First-principles data

Boltzmann equation in r²SCAN gives tetragonal Cu₂CdSiS₄ (I4̄2m) (temperature: 300) a directionally averaged lattice contribution to the thermal conductivity at 300 K (DFT, r2SCAN) of 4.31 W/mK, a minimum principal component of κph(300 K) from the BTE at the r²SCAN level of 3.45 W/mK, an anisotropy factor κ_lat(max)/κ_lat(min) at T = 300 K from the BTE with the r2SCAN meta-GGA of 1.37, an average frequency-normalised phonon broadening at 300 K at the r2SCAN level of 3.4 % and a wave-like tunneling fraction of the lattice thermal conductivity at 300 K from the Boltzmann transport equation with r2SCAN of 3.18 %. r²SCAN+U gives BaCu(CO3)F2 (P63/m) a magnetic moment per atom of 0.12 μB per atom. r2SCAN meta-GGA predicts that orthorhombic Mg₆Ir₅Zn (Cmmm) has an interband contribution to ε2 at 3 eV of 7.7 and an interband contribution to ε2 at 5 eV of 5.8. r2SCAN meta-GGA gives rhombohedral Sc₂TeS (R3m) an interband contribution to ε2 at 0.5 eV of 70, an interband contribution to ε2 at 0.75 eV of 43, an interband contribution to ε2 at 1 eV of 27, an interband contribution to ε2 at 1.25 eV of 20, an interband contribution to ε2 at 1.5 eV of 15 and an interband contribution to ε2 at 2 eV of 12. HSE06 hybrid DFT predicts that interstitial Cl in amorphous SiO2 (mean over sites) (remark: this method missed its lab check; a learned potential made the glass; HSE06 spreads holes too much in silica) has a vertical charge transition level above the VBM, charge +1 to 0 of 5.63 eV, a vertical charge transition level below the CBM, charge +1 to 0 of 1.86 eV, a vertical charge transition level above the VBM, charge 0 to -1 of 4.93 eV, a vertical charge transition level below the CBM, charge 0 to -1 of 2.56 eV, a vertical charge transition level above the VBM, charge -1 to 0 of 1.53 eV and a vertical charge transition level below the CBM, charge -1 to 0 of 5.96 eV. r2SCAN meta-GGA gives Hf3V on amorphous HfO2 (remark: a learned potential made the glass) a separated-electrode WF of 3.57 eV and an unrelaxed Wad of 4.09 J/m^2. r2SCAN meta-GGA predicts that monoclinic Sc₆SbAs₂Te₃ (C2/m) has a CIELAB lightness of 64, an a* (CIELAB colour) of 0.00, a colour coordinate b* of -1 and a chroma C* of 1. DFT (PBEsol) gives monoclinic Y₄NiPd₂PtAs₄ (Pm) a mean density of states in a window of roughly ±0.4 eV centred on EF of 0.354 states/eV per atom and a ΔE_mix vs. Pmc21 Y₂NiPdAs₂ and Pmc21 Y₂PdPtAs₂ of 5.696 meV per atom. r2SCAN meta-GGA gives CuPtNi2Al2 (Amm2) (+0.8% uniaxial strain along [001]) a mean density of states in a window of roughly ±0.2 eV centred on EF of 0.412 states/eV per atom, an elastic strain energy of 0.378 meV per atom and a stress along the uniaxial loading direction (positive for tension) of 1.087 GPa. r2SCAN meta-GGA gives rhombohedral Ca₃Pt₈Cu (R3m) a mean Ca Bader volume of 12.5 Å^3, a mean Pt Bader volume of 20.6 Å^3 and a mean Cu Bader volume of 15.0 Å^3. r²SCAN+rVV10 gives monoclinic Cs₃GaSe₃ (C2/m) a Bader partial charge averaged over Cs sites of 0.78 e, a Bader partial charge averaged over Ga sites of 1.05 e and a Bader partial charge averaged over Se sites of -1.13 e. r2SCAN meta-GGA gives monoclinic MoMn₃B₄ (Pm) a formation energy of -0.46 eV per atom. r2SCAN meta-GGA predicts that Sr4N2HBr (R-3m) (at 300 K) has a median mean free path (MFP) of heat-conducting phonons of 16 nm, a median vg of heat-carrying phonons of 2.2 km s⁻¹ and a thermal-conductivity-weighted median phonon lifetime of 7.6 ps. r2SCAN meta-GGA predicts that tetragonal Ti₃RuPd₂ (P4/mmm) has an occupation n_3d per Ti atom of 2.8, a DOS-weighted average of E − EF over occupied Ti 3d states of -2.36 eV, an occupation n_4d per Ru atom of 7.4, a DOS-weighted average of E − EF over occupied Ru 4d states of -3.29 eV, an occupation n_4d per Pd atom of 9.2 and a DOS-weighted average of E − EF over occupied Pd 4d states of -3.95 eV. r²SCAN+rVV10 gives the (110) surface of Rb2SnAs2 (Ibam) (ending in Rb over As) an average surface stress (fxx + fyy)/2 (positive in tension) of 0.1 N/m. r2SCAN meta-GGA gives a (1 1 0) slab of monoclinic Gd₃Y₁₃O₂₄ (C2) (outermost layer YO₃, subsurface 2 Y, from the bulk band edges) a surface ionization energy of 4.96 eV.